{"formula": "Ge2N4Ti", "sg": "I-42d, #122", "xc": "DFT-r2SCAN", "magnetization M [μB/atom]": 0.00}
{"formula": "AcOI", "sg": "Imm2", "xc": "r2SCAN+rVV10", "magnetization M [μB/atom]": 0.00}
{"formula": "As2EuTi", "sg": "R-3m, #166", "xc": "DFT-r2SCAN", "remark": "the magnetic order is undecided", "magnetization M [μB/atom]": 0.00}
{"formula": "ZnMn2Cl6", "sg": "C2/c", "xc": "r2SCAN+U+rVV10", "magnetization M [μB/atom]": 0.00}
{"formula": "BeOsSi", "sg": "Pnma, #62", "xc": "DFT-r2SCAN", "magnetization M [μB/atom]": 0.00}
{"formula": "SbSn2", "sg": "P-3m1, #164", "xc": "r2SCAN+rVV10", "magnetization M [μB/atom]": 0.00}
{"formula": "FeGePb", "sg": "Ima2, #46", "xc": "DFT-r2SCAN", "magnetization M [μB/atom]": 0.85}
{"formula": "lanthanum manganite (LaMnO3)", "sg": "R-3, #148", "xc": "DFT-PBEsol", "remark": "not the ground state", "magnetization M [μB/atom]": 0.20}
{"formula": "Be2I8Np", "sg": "C2/m, #12", "xc": "r2SCAN+rVV10", "magnetization M [μB/atom]": 0.00}
{"formula": "HfSnTe3", "sg": "Fddd, #70", "xc": "DFT-r2SCAN", "magnetization M [μB/atom]": 0.00}
{"formula": "Sc2Co", "sg": "I4/mcm", "xc": "BEEF-vdW", "magnetization M [μB/atom]": 0.00}
{"formula": "Ag6MnNi5", "sg": "Immm, #71", "xc": "DFT-PBEsol", "magnetization M [μB/atom]": 0.45}
{"formula": "CoGeMg", "sg": "Pnma, #62", "xc": "DFT-r2SCAN", "magnetization M [μB/atom]": 0.00}
{"formula": "V2Pd13", "sg": "P-1", "xc": "DFT-r2SCAN", "magnetization M [μB/atom]": 0.00}
{"formula": "iron rhodium (FeRh)", "sg": "Pmma, #51", "xc": "PBEsol+SOC", "remark": "not the ground state", "magnetization M [μB/atom]": 0.93, "measured": "FeRh (CsCl-type, Pm-3m): saturation moment per atom 1.85 μB (polycrystal, 52.0 at.% Rh; high-temperature ferromagnetic phase, extrapolated to 0 K, magnetization)"}
{"formula": "Al2CoFeIr2Sc2", "sg": "P-4m2, #115", "xc": "DFT-PBEsol", "magnetization M [μB/atom]": 0.07}
{"formula": "CoPd3", "sg": "R-3m, #166", "xc": "DFT-r2SCAN", "magnetization M [μB/atom]": 0.76, "measured": "CoPd3 (phase not stated): saturation moment per atom 0.84 μB"}
{"formula": "Fe3V", "sg": "Fm-3m, #225", "xc": "DFT-r2SCAN", "magnetization M [μB/atom]": 1.36}
{"formula": "FePd5", "sg": "R32", "xc": "DFT-r2SCAN", "magnetization M [μB/atom]": 0.83}
{"formula": "In4Y3Zr", "sg": "P4/mmm, #123", "xc": "DFT-r2SCAN", "magnetization M [μB/atom]": 0.10}
{"formula": "Bi2In2PbSn", "sg": "P-6m2, #187", "xc": "DFT-r2SCAN", "magnetization M [μB/atom]": 0.00}
{"formula": "beta-uranium disilicide(11-20) surface", "case": "slab thickness = 6.0 Å", "xc": "DFT (LDA)", "magnetization M [μB/atom]": 0.62}
{"formula": "ILa5Sn3", "sg": "P63/mcm, #193", "xc": "DFT-r2SCAN", "magnetization M [μB/atom]": 0.22}
{"formula": "GaInTa4Te4", "sg": "Pbam, #55", "xc": "DFT-r2SCAN", "magnetization M [μB/atom]": 0.00}
{"formula": "bismuth iron chromium oxide (Bi2FeCrO6)", "sg": "Pc, #7", "xc": "r2SCAN+U", "magnetization M [μB/atom]": 0.00}
{"formula": "CoTe8Ti4", "sg": "C2/m, #12", "xc": "r2SCAN+rVV10", "magnetization M [μB/atom]": 0.13}
{"formula": "RuCo2Ir2ZnGa2", "sg": "P4mm", "xc": "optB88-vdW", "magnetization M [μB/atom]": 0.52}
{"formula": "LaPdRhSbSn", "sg": "P4/nmm, #129", "xc": "DFT-r2SCAN", "magnetization M [μB/atom]": 0.08}
{"formula": "Ag2CuNiO4", "sg": "P2/m, #10", "xc": "r2SCAN+U", "magnetization M [μB/atom]": 0.12}
{"formula": "ScTiFe2", "sg": "P4/mmm", "xc": "DFT-PBEsol", "magnetization M [μB/atom]": 0.09}
{"formula": "MgS4ScTi", "sg": "Imma, #74", "xc": "DFT-r2SCAN", "magnetization M [μB/atom]": 0.14}
{"formula": "Ga2La5Sb", "sg": "I4/mcm, #140", "xc": "DFT-r2SCAN", "magnetization M [μB/atom]": 0.04}